r2SCAN-L gives In<sub>2</sub>NAs (space group Pmc2<sub>1</sub>, No. 26) a unit cell volume of 171.8 Å³ and a number of formula units Z of 2.